When HgTe6 (C2) is calculated with Boltzmann equation in r2SCAN+rVV10, the share of the lattice thermal conductivity that is tunnelling between modes at 300 K by the Boltzmann equation in r2SCAN is 19.48 %, the ratio of the best direction's lattice thermal conductivity to the worst's at 300 K by the Boltzmann equation in r2SCAN is 1.26, the lattice thermal conductivity in its worst direction at 300 K by the Boltzmann equation in r2SCAN is 0.54 W/(m K), the mean width of the phonons, as a share of their frequency, at 300 K by the Boltzmann equation in r2SCAN is 3.46 % and the mean lattice thermal conductivity at 300 K by the Boltzmann equation in r2SCAN is 0.60 W/(m K).

When Ba2NpO3N (Immm) is calculated with r2SCAN meta-GGA, the distance to the next valence band of its spin is 0.62 eV.

When a SrAg2GeF8(001) slab (P2/m) (3 F termination above SrGe and, on the other side, F termination above 2 Ag) is calculated with r2SCAN meta-GGA, the mean surface energy is 0.51 J/m², the empty surface states below conduction bottom is 0.57 eV and the mean tensile surface stress averaged over directions is -0.1 N/m.

We ran r2SCAN meta-GGA on YNb2Ir2 (I4/mmm) and found that its interband ε2 (0.5 eV) is 30, its interband ε2 (0.75 eV) is 26, its interband ε2 (1 eV) is 23, its interband ε2 (1.25 eV) is 18, its interband ε2 (1.5 eV) is 18 and its interband ε2 (2 eV) is 18.

We ran r2SCAN meta-GGA on SrRhAsF (P4/nmm) and found that its magnetic moment is 0.09 μB per atom.

When holes in Ca3UO6 (R-3) is calculated with r2SCAN + spin-orbit coupling, the Seebeck coefficient at 300 K (doping 1e+18 per cm³) is 641 μV/K, the Seebeck coefficient at 300 K (doping 1e+19 per cm³) is 444 μV/K, the Seebeck coefficient at 300 K (doping 1e+20 per cm³) is 253 μV/K and the Seebeck coefficient at 300 K (doping 1e+21 per cm³) is 105 μV/K.

When Ta5CuS (F-43m) is calculated with r2SCAN meta-GGA, the reflectance (450 nm) is 50 %, the reflectance (550 nm) is 49 %, the reflectance (633 nm) is 53 % and the reflectance (650 nm) is 53 %.

We ran r2SCAN meta-GGA on AgCuO2 (C2/m) and found that its density is 7.03 g/cm³, its energy above competing phases is 28 meV/atom, its cohesive energy is 3.59 eV/atom and its states at Fermi level is 0.15 per eV per atom.